We ran r2SCAN on ThPdIn (P-62m) and found that its S_vib(50 K) is 21.6 J/(mol K), its S_vib(100 K) is 57.3 J/(mol K), its S_vib(200 K) is 104.1 J/(mol K), its S_vib(298 K) is 132.9 J/(mol K), its S_vib(600 K) is 184.8 J/(mol K) and its S_vib(1000 K) is 222.9 J/(mol K).
We ran PBEsol+DMFT on CaCuO2 (P4/mmm) (+2% uniaxial strain along [100]) and found that its electronic heat capacity coefficient is 3.960 mJ/(mol K²).
We ran r2SCAN on monoclinic Pd-Pt-Sn compound Pd2Pt2Sn (C2/m) and found that its E_hull is 47 meV atom⁻¹, its E_coh is 4.90 eV atom⁻¹, its total DOS at the Fermi energy is 0.54 per eV per atom, its band value of the electronic specific heat coefficient is 6.35 mJ/(mol K²), its density ρ is 15.03 g/cm³ and its energy of formation including the spin-orbit interaction is -0.317 eV atom⁻¹.
We ran r2SCAN on tetragonal La-Mg-Pd-Al compound LaMgPd2Al (I-4m2) and found that its E_hull is 41 meV atom⁻¹, its E_coh is 4.24 eV atom⁻¹, its total DOS at the Fermi energy is 0.52 per eV per atom, its band value of the electronic specific heat coefficient is 6.15 mJ/(mol K²) and its density ρ is 6.51 g/cm³.
When Ni3HgAlGa (Pmmm) (-1% biaxial strain in the (001) plane) is calculated with PBEsol+DMFT, the electronic heat capacity coefficient is 8.034 mJ/(mol K²).
When triclinic Ta-Nb-Pd compound Ta7Nb2Pd (P-1) is calculated with r2SCAN, the E_hull is 50 meV atom⁻¹, the E_coh is 7.31 eV atom⁻¹, the total DOS at the Fermi energy is 0.95 per eV per atom, the band value of the electronic specific heat coefficient is 22.3 mJ/(mol K²), the density ρ is 14.65 g/cm³ and the energy of formation including the spin-orbit interaction is -0.044 eV atom⁻¹.
We ran r2SCAN on cubic YSc3P3 (yttrium scandium phosphide) (P2_13) and found that its E_hull is 112 meV atom⁻¹, its E_coh is 5.21 eV atom⁻¹, its total DOS at the Fermi energy is 0.93 per eV per atom, its band value of the electronic specific heat coefficient is 15.33 mJ/(mol K²) and its density ρ is 3.97 g/cm³.
We ran PBEsol+DMFT on tetragonal Ta-Cr-Fe compound Ta4CrFe3 (I4/mmm) and found that its electronic heat capacity coefficient is 42.192 mJ/(mol K²).